When Hf2Zr6ON (P4/mmm) (ordered, space group P4/mmm, 67% unlike pairs) is calculated with rMS-RPBEl, the mean density of states in a window of roughly ±0.4 eV centred on EF is 0.795 states/eV per atom. When SrCa2BiN (P4/mmm) (at 300 K) is calculated with r2SCAN+rVV10, the ω at 50% κph accumulation is 72 cm^-1 and the ω at 90% κph accumulation is 256 cm^-1. When amorphous Ti0.7Si0.3O2 is calculated with r2SCAN+rVV10 (remark: a learned potential made the glass), the ρ is 3.312 g/cm³, the Young modulus is 92.288 GPa, the average cation CN is 4.928, the mean bond length is 1.844 Å and the E_form is -3.156 eV per atom. We ran r2SCAN+U on a (100)-oriented Zn2MnTa2O8 surface (C2/c) and found that its surface ionization potential is 5.0 eV. When Rb4CdP2 (R-3m) is calculated with SCAN+rVV10, the theoretical VBM–CBM gap is 0.9 eV. When KTaO3/YScO3 on SrTiO3(001) is calculated with a dielectric-dependent hybrid + spin-orbit coupling (remark: this method failed a lab check: barrier for electrons), the electron barrier from the first layer into the second layer is 3.102 eV. We ran r²SCAN on Sr3Pd4Al7 (C2/m) and found that its formation energy is -0.6 eV per atom. When the 99Ru Mössbauer spectrum of Zr6RuIr (I4/mmm) is calculated with r²SCAN, the isomeric shift of ruthenium referred to Ru metal is -0.10 mm/s, the Ru Mössbauer quadrupole coupling constant e²qQ is -0.21 mm/s, the electric field gradient Vzz at Ru is -2.66 ×10²¹ V/m² and the η of the EFG at Ru is 0.00. We ran r²SCAN on Zr5Sn3Ge (P63/mcm) and found that its bulk modulus B0 is 117 GPa. We ran PBEsol + spin-orbit coupling on Y3RhAu2In3 (P-62m) and found that its intraband plasma frequency Ωp is 3.4 eV, its square root of the mean-square Fermi velocity is 0.39 ×10⁶ m/s, its spin-summed Fermi-level DOS is 0.62 per eV per atom, its total e–ph coupling constant is 0.48, its electron-phonon coupling parameter for transport is 0.64 and its energy below which phonons contribute 50% of the transport coupling constant λtr is 8.2 meV. We ran mTASK on a nanosheet of ZrSn2S6 (P-31m) (layer count 2) (remark: doubtful) and found that its orientationally averaged effective hole mass (harmonic average) is 0.695 mₑ. We ran r2SCAN+rVV10 on the (100) surface of Ag2FeSnSe4 (Pmn21) (ending in half a plane of Ag2Se2 over FeSnSe2) and found that its average surface stress (fxx + fyy)/2 (positive in tension) is 0.7 N/m. When Zr2GaN (R-3m) is calculated with r²SCAN, the elastic constant C11 is 280 GPa, the elastic constant C12 is 76.4 GPa, the elastic constant C13 is 106 GPa, the elastic constant C33 is 233 GPa, the elastic constant C44 is 89.9 GPa and the elastic constant C14 is 40.6 GPa. We ran r²SCAN on TaNbFe4 (F-43m) and found that its magnetization M is 1.4 Bohr magnetons per atom. When SrCaTe2 (R-3m) is calculated with r2SCAN + spin-orbit coupling, the undoped electrical conductivity over relaxation time at 900 K is 0.00017 ×10¹⁸ per Ω m s. When La3MgIr (P-1) is calculated with r²SCAN, the average atomic basin volume of lanthanum from Bader analysis is 29.8 Å³, the average atomic basin volume of magnesium from Bader analysis is 35.6 Å³ and the average atomic basin volume of iridium from Bader analysis is 31.6 Å³. When LaAlCl6 (Fm-3m) is calculated with HSE06, the lowest Γ-point phonon frequency excluding acoustic modes (imaginary reported as negative) is -42.92 cm^-1. When In2Al2AsP3 (P3m1) is calculated with PBEsol+SOC, the V/N is 23 A^3/atom. When PbAlIO6 (P312) is calculated with HSE06, the theoretical VBM–CBM gap is 3.3 eV. We ran r2SCAN+U on CaMgNiF6 (P-31c) and found that its energy above the ground-state hull is 20 meV per atom and its mass density is 3.48 g/cm³. We ran r2SCAN+rVV10 on VHBrCl6 (P1) and found that its electron occupation of the 3d subshell per vanadium atom is 3.5, its centroid of the occupied V 3d PDOS (E_VBM = 0) is -3.16 eV, its electron occupation of the 1s subshell per hydrogen atom is 0.4, its centroid of the occupied H 1s PDOS (E_VBM = 0) is -6.30 eV, its electron occupation of the 4p subshell per bromine atom is 4.9 and its centroid of the occupied Br 4p PDOS (E_VBM = 0) is -2.29 eV. We ran PBE0-1/3 on Y2ScInN4 (Pmm2) (-1.2% uniaxial strain along [001]) and found that its theoretical VBM–CBM gap is 3.2 eV. We ran r²SCAN on ScHf3Rh4 (Pmmm) and found that its theoretical VBM–CBM gap is 0.0 eV. We ran r2SCAN+rVV10 with HSE06 band edges on 1L bismuth oxyiodide in contact with AuIn2 (111) (remark: this method failed a lab check: a barrier's change between two contacts, against spectra) and found that its φBp is 2.502 eV.